First-principles data

VCo2Zn (space group No. 123) (applied [110]–[001] shear of +1.5%) was studied in DFT-LDA, where its near-Fermi-level density of states (DOS, window half-width ≈ 0.2 eV) equals 1.251 states/eV per atom and its avg. Fermi velocity v_F equals 1.601 10⁵ m/s.
Sn2Ta2O7 (space group No. 227) was studied in r²SCAN0, where its E_f equals -2.33 eV/atom.
PtAuInTe3 (space group Cmcm) was studied in r²SCAN+rVV10, where its density of states at the Fermi level with spin-orbit coupling equals 0.36 per eV per atom.
Within DFT-LDA, C2Cl4N3P (space group No. 63) is found to have a volume per atom of 17.7 Å³ per atom.
Within r2SCAN meta-GGA, a Cu2GeSe2S(0 1 0) slab (space group No. 44) (remark: on (010), C next to Se, O to Cu and Ge) is found to have a r2SCAN activation energy for dissociation of adsorbed CO2 of 2.21 eV, a dissociative adsorption barrier of gas-phase CO2 (r2SCAN) of 2.066 eV, a dissociative chemisorption energy of CO2 with fragments on neighbouring sites at the r²SCAN level of 1.61 eV and an E_TS for CO2 dissociation in r2SCAN of 2.07 eV.
Within r²SCAN+U, NbVO4 (space group No. 35) is found to have a Nb 4d electron count per atom (filled states) of 2.5, a DOS-weighted average of E − E_VBM over occupied Nb 4d states of -5.70 eV, a V 3d electron count per atom (filled states) of 3.0, a DOS-weighted average of E − E_VBM over occupied V 3d states of -2.40 eV, an O 2p electron count per atom (filled states) of 4.9 and a DOS-weighted average of E − E_VBM over occupied O 2p states of -4.36 eV.
Within HSE06 hybrid DFT, NbTaW (space group Imma) is found to have a lowest Γ-point phonon frequency excluding acoustic modes (imaginary reported as negative) of 109.9 cm⁻¹.
Yb2WO6 (space group No. 13) was studied in r2SCAN meta-GGA, where its hole effective mass m_h* at 9° to the [10−1] axis equals 5.7 m₀, its effective hole mass parallel to b equals 16 m₀ and its hole effective mass at 20° from the a* axis equals 23 m₀.
CsCl-type IrAl (uniaxial [110] strain of +2%) was studied in DFT (PBEsol), where its volume per atom equals 13.5 Å³ per atom.
BiNiCrO5 (space group No. 2) was studied in r²SCAN+U and HSE06, where its high-frequency dielectric constant ε_∞ equals 5.12, its ionic permittivity equals 13.1, its refractive index n equals 2.26, its birefringence equals 0.192, its below-gap reflectance equals 0.150 and its electronic part of the polarisability (α_el) equals 14.4 Å³ per formula unit.
Mg3(AsO4)2·8H2O (space group No. 12) was studied in r²SCAN+rVV10, where its V_zz(As) equals 3.10 ×10²¹ V/m², its electric field gradient asymmetry η at the arsenic nucleus equals 0.80, its magnitude of e²qQ/h at the As site equals 23.3 MHz and its frequency of the uppermost As NQR line equals 12.8 MHz.
Within r2SCAN meta-GGA, Sc2Ag3Sn3 (space group No. 47) is found to have a colour parameter L* of 82, a CIE 1976 a* coordinate of 1, a CIELAB yellow-blue coordinate b* of 3 and a C* of 3.
Within PET-OMat-S (machine-learned potential), ZrIr2Pt (space group P4/mmm) is found to have a lowest Γ-point phonon frequency excluding acoustic modes (imaginary reported as negative) of 124.7 cm⁻¹.
Within r²SCAN+U, W2O2(PO4)(P2O7) (space group No. 14) is found to have an avg. Bader vol. (W) of 9.6 Å³, an avg. Bader vol. (P) of 2.8 Å³ and an avg. Bader vol. (O) of 16.3 Å³.
Within r2SCAN meta-GGA, Ni2Ir (space group P-3m1) is found to have a plasma energy of 6.67 eV, an rms Fermi velocity ⟨v_F²⟩^(1/2) of 4.48 ×10⁵ m/s, an interconnect figure of merit ρλ of 6.09 ×10⁻¹⁶ Ω m², a minimum unscreened plasma frequency of 5.82 eV, a largest principal value of ω_p of 7.06 eV and a figure of merit ρλ along the optimal transport axis of 5.50 ×10⁻¹⁶ Ω m².
Within r2SCAN meta-GGA, a double perovskite Ba2InTaO6(1 0 0) slab (remark: from the mean of two faces 2.0 eV apart) is found to have a surface semilocal ionization energy of 5.22 eV and a surface semilocal EA of 0.42 eV.
CrRh4Ga3 (space group R-3m) was studied in r2SCAN meta-GGA, where its Cr 3d electron count per atom (filled states) equals 4.8, its barycentre of the filled part of the Cr 3d band referenced to the Fermi energy equals -2.11 eV, its Rh 4d electron count per atom (filled states) equals 8.4, its barycentre of the filled part of the Rh 4d band referenced to the Fermi energy equals -3.01 eV, its Ga 4s electron count per atom (filled states) equals 1.0 and its barycentre of the filled part of the Ga 4s band referenced to the Fermi energy equals -7.84 eV.
Pb4AtBr7 (space group P3m1) was studied in r²SCAN+rVV10, where its energy above the convex hull equals 38 meV atom⁻¹, its volumetric mass density equals 6.11 g/cc and its SOC-corrected formation energy equals -0.855 eV/atom.
Within r²SCAN+rVV10, monoclinic HfZrO4(10-2) [ferroelectric hafnia (210)] on an orthorhombic NaAlF4(010) substrate is found to have a work of separation (WoS) of 0.703 J/m^2, a shortest interfacial contact distance of 2.17 Å and an interface dipole barrier of 1.11 eV.
Cu2MgGeTe4 (space group No. 121) was studied in r²SCAN+rVV10, where its volume per atom equals 28.0 Å³ per atom.
Within B3PW91, Al4BNAs4 (space group No. 160) is found to have a computed E_g (direct) of 0.866 eV.
KNaTlSb (space group No. 216) was studied in r²SCAN+rVV10, where its volume per atom equals 30.4 Å³ per atom.
Within r²SCAN+U, FeBrO2 (space group No. 13) is found to have an avg. Bader vol. (Fe) of 8.4 Å³, an avg. Bader vol. (Br) of 20.8 Å³ and an avg. Bader vol. (O) of 11.9 Å³.
Rh substituting for Cu in Cu2CdSiS4 (space group Pmn21) (1 in 8) was studied in HSE06 hybrid DFT, where its computed widest DOS gap near the Fermi level E_F equals 1.848 eV, its computed ε(lowest unoccupied) − ε(highest occupied) equals 1.848 eV, its total magnetic moment per cell equals 2 μB and its largest atomic spin magnetic moment equals 1.326 μB. Experimentally, undoped Cu2CdSiS4 (orthorhombic, Pmn21) has a band gap of 2.45 eV.
PbTaNO2 (space group No. 99) was studied in TASK, where its harmonic average of the effective mass of holes over crystal directions equals 0.414 m₀.
Within r2SCAN meta-GGA, RuPt4 (space group I4/m) is found to have a density of states at the Fermi level with spin-orbit coupling of 1.21 per eV per atom and a cohesive energy with SOC of 5.33 eV/atom.
Within r²SCAN+U, a Cu2CoTeO6(0 1 1) slab (space group No. 24) is found to have a specific surface energy of 1.08 J/m^2.
Within r2SCAN meta-GGA, MgSnTeO6 (space group No. 163) is found to have a V_zz(Mg) of 0.56 ×10²¹ V/m², an electric field gradient asymmetry η at the magnesium nucleus of 0.00, a magnitude of e²qQ/h at the Mg site of 2.71 MHz, a frequency of the uppermost Mg NQR line of 0.813 MHz, a V_zz(Sn) of -0.152 ×10²¹ V/m² and an electric field gradient asymmetry η at the tin nucleus of 0.00.
Within r²SCAN+rVV10 with HSE06 band edges, Al incorporated on the Ge sublattice in Ba2GeSb4S10 (space group No. 135) (growth conditions giving the lowest defect formation energy) is found to have a formation energy E_f of the defect with charge +1 for a Fermi level at the top of the valence band of 1.39 eV, a formation energy E_f of the defect with charge 0 for a Fermi level at the top of the valence band of 1.07 eV and a formation energy E_f of the defect with charge -1 for a Fermi level at the top of the valence band of 1.10 eV.
Within r²SCAN+DMFT at 600 K with a fixed double counting, MgTi3N (space group No. 221) is found to have a relative DMFT spectral weight of the magnetic ions at the poorer gap edge (taken as 0 for no gap or a gap set by a wide band) of 0.00 %.
Within r²SCAN+rVV10, Ruddlesden-Popper Ba3Zr2S7 (space group No. 139) is found to have a nearest-neighbour Zr–S distance of 2.50 Å and a nearest-neighbour Ba–S distance of 3.09 Å.
Within r²SCAN+rVV10, Sr2Eu2Sb2O (space group No. 139) is found to have a volume per atom of 29.1 Å³ per atom.